Simulation summary

cinnabar-type HgSe, Hg on the Se site (HgSe) / r2SCAN+rVV10 with HSE06 band edges / 0–0 transition energy for hole capture starting from charge state +1: 0.91 eV / relaxation energy for hole capture in charge state +1: 0.34 eV / average phonon energy for hole capture in charge state +1: 11 meV / lower-bound estimate of the Huang–Rhys parameter S for hole trapping in charge state +1: 30.1 / classical NMP hole-capture barrier (initial charge state +1): 0.24 eV / photoluminescence peak energy for radiative recombination of a valence-band hole with the defect in charge state +1: 0.57 eV